Calculated properties

compound  symmetry  theory  remark  result
In2NCl  Pmn21  rev-vdW-DF2  -  cell volume V 174.4 Å³; number of formula units Z 2
SrPdCd4  F-43m  MS0  -  cell volume V 531.3 Å³; number of formula units Z 4
Sr2CaSbO6  P21/c  DFT-r2SCAN  -  cell volume V (Z = 2) 286.6 Å³
K2CuFeBr6  P4/mmm  DFT-PBE  -  cell volume V (Z = 1) 287.4 Å³; volume per atom 28.74 Å³
indium(I) chloride (InCl)  P-43m  DFT-r2SCAN  -  cell volume V (Z = 4) 265.0 Å³; volume per atom 33.12 Å³
Mn2Ni6H5  R-3m  DFT-r2SCAN  -  cell volume V (hexagonal axes, Z = 3) 302.6 Å³
K2NiF4-type Ba2ZrS4  -  RPBE  -  cell volume V 407.0 Å³; number of atoms in the cell 14; volume per atom 29.07 Å³
ZrTa2CN2  I4mm  PET-MAD-S 1.6 (machine-learned potential)  -  cell volume V (Z = 2) 137.0 Å³; volume per atom 11.42 Å³
Sn2GeSe6  R-3  PET-OMAD-S+D3(BJ) (machine-learned potential)  -  cell volume V (hexagonal axes, Z = 3) 602.1 Å³
Be4TeSe3  Pmn21  DFT-HSE06  -  cell volume V 292.6 Å³; number of formula units Z 2; volume per atom 18.29 Å³
PbSiS2Se2  C2  DFT (LDA)  doubtful: it relaxed to a cell whose proportions differ from the given one's by over 8%  cell volume V (Z = 2) 301.1 Å³; volume per atom 25.09 Å³
K3Na6As2P  Immm  DFT-PBEsol  -  cell volume V 577.7 Å³; number of atoms in the cell 24
K2PCl5  I4mm  DFT (LDA)  -  cell volume V 401.0 Å³; number of formula units Z 2
Hf4NS  P63/mmc  DFT-r2SCAN  -  cell volume V 207.7 Å³; number of atoms in the cell 12
Na4SrP2  R-3m  PET-MAD-S 1.6 (machine-learned potential)  -  cell volume V (hexagonal axes) 499.0 Å³; number of atoms in the cell 21
orthorhombic perovskite ScVO3  -  r2SCAN+U  -  cell volume V 206.8 Å³; number of atoms in the cell 20
RhCo  P-3m1  DFT-r2SCAN  -  cell volume V (Z = 3) 75.30 Å³
NaAlSn2  C2221  DFT-PBE  -  cell volume V (Z = 4) 452.2 Å³
Ga5AsSb4  I-4m2  PET-MAD-S 1.6 (machine-learned potential)  -  cell volume V 552.6 Å³; number of atoms in the cell 20
MgZn3O4  Pm-3m  MACE-MPA-0 (machine-learned potential)  -  cell volume V 80.63 Å³; number of formula units Z 1; volume per atom 10.08 Å³
HfTaSnTe6  P3m1  r2SCAN+D3(BJ)  -  cell volume V 271.8 Å³; number of formula units Z 1
Cd15Be4InS20  P1  r2SCANh  -  cell volume V 1817 Å³; number of atoms in the cell 80
ScYN2  P3m1  DFT-PBEsol  -  cell volume V 60.29 Å³; number of atoms in the cell 4
TaP  I41md  MACE-MPA-0 (machine-learned potential)  -  cell volume V (8 atoms) 124.0 Å³
NbNi  P4/mmm  DFT (LDA)  -  cell volume V 26.80 Å³; number of formula units Z 1
Lu2S3  R-3m  PET-MAD-S 1.6+D3(BJ) (machine-learned potential)  -  cell volume V (hexagonal axes, 15 atoms) 370.4 Å³
Pt5Bi2  C2/c  DFT-r2SCAN  -  cell volume V 553.0 Å³; number of formula units Z 4
SrPdCuGa2  I-4m2  DFT-r2SCAN  -  cell volume V 196.9 Å³; number of formula units Z 2; volume per atom 19.69 Å³
Zr2Nb3Te4  Cm  DFT-PBEsol  -  cell volume V (Z = 2) 404.1 Å³
GaAl2N3  I4/mmm  revTPSS  -  cell volume V (Z = 2) 104.9 Å³
RuCo2Ni3Cu2  C2/m  SevenNet-l3i5 (machine-learned potential)  -  cell volume V (Z = 2) 184.1 Å³
HfZrSi2SeS  Imm2  PET-OMAD-S (machine-learned potential)  -  cell volume V 410.2 Å³; number of formula units Z 4